DFT results

[r2SCAN+rVV10] C14H16CuN2O6 [No. 14]: maximum spin moment within an atomic sphere = 0.67 Bohr magnetons, splitting between spin-up and spin-down bands averaged over the top 1 eV of filled states = 0.002 eV, average spin splitting in the lowest 1 eV of unoccupied states = 0.00 eV
[r2SCAN+rVV10] La2RhTe [R-3m]: elastic shear modulus = 27.2 GPa, Young modulus = 71.6 GPa, Poisson's ratio (μ) = 0.32, density = 7.07 g/cc, incompressibility K = 65.5 GPa, universal anisotropic index = 0.41
[r2SCAN] Sn2GaPd6 [No. 189]: intensity reflection coefficient at 450 nm = 55 %, intensity reflection coefficient at 550 nm = 58 %, intensity reflection coefficient at 633 nm = 51 %, intensity reflection coefficient at 650 nm = 50 %
[r2SCAN] CeNpSbN2 [I4mm]: saturation magnetisation μ_0M_s = 0.32 T, spin polarization P at the Fermi energy = 55 %
[r2SCAN with spin–orbit coupling] BiAgOS [No. 129] (remark: The undoped crystal's own electrons and holes change the coefficient by 10 μV/K or more up to 10¹⁸ per cm³ at 600 K and up to 10¹⁹ at 900 K, and the second set's often at heavier doping and lower temperature too. Those values, of which some even have their sign reversed, hang on the gap, and on giving electrons and holes the same relaxation time. r2SCAN usually makes a gap too narrow. HSE06 gives these bands a gap of 1.12 eV): thermoelectric power of the undoped crystal parallel to the a axis at 600 K = -177 μV K⁻¹, thermoelectric power of the undoped crystal parallel to the a axis at 900 K = -150 μV K⁻¹, Seebeck coefficient along c at zero doping and T = 600 K = -308 μV K⁻¹, Seebeck coefficient along c at zero doping and T = 900 K = -212 μV K⁻¹
[r2SCAN+D3(BJ)-ATM] C3H20N4O10 [No. 42]: m_e* = 0.63 mₑ
[HSE06] Au3PdSn3 [R-3]: electronic DOS in a window of about ±0.4 eV centered on the Fermi energy = 0.330 states/eV per atom
[HSE06] Sr2VN3 [C2/c], interstitial V: (4+/5+) transition level above the valence band = 0.91 eV, (4+/5+) transition level below the conduction band = 1.63 eV, (3+/4+) transition level above the valence band = 1.36 eV, (3+/4+) transition level below the conduction band = 1.17 eV, (2+/3+) triple donor level above the valence band = 1.62 eV, (2+/3+) triple donor level below the conduction band = 0.92 eV